{"compound": "Ti4Mo2Al3", "space_group": "C2/m", "method": "r2SCAN", "average interband ε₂ between 800 and 2500 nm": 41}
{"compound": "Hf4Ni15Sn", "space_group": "P4/mmm", "method": "r2SCAN", "average interband ε₂ between 800 and 2500 nm": 31}
{"compound": "ScIr4CuGa2", "space_group": "P4/mmm", "method": "r2SCAN", "average interband ε₂ between 800 and 2500 nm": 19}
{"compound": "Pd2Pt8Zn", "space_group": "C2/m", "method": "r2SCAN", "average interband ε₂ between 800 and 2500 nm": 88}